We ran r2SCAN+D3(BJ)+SOC on Cd$_2$HgZnSe$_3$S (Pmm2) and found that its unit cell volume is 207.0 Å³ and its number of atoms in the cell is 8.